Computed values

According to DFT (r2SCAN), calcium iridium boride (CaIr₄B₄) [P4₂/n, No. 86] has a bulk modulus of 236 GPa.
At the SevenNet-0 (machine-learned potential) level, Ca2LaGeN [P4/mmm] shows a bulk modulus of 57 GPa.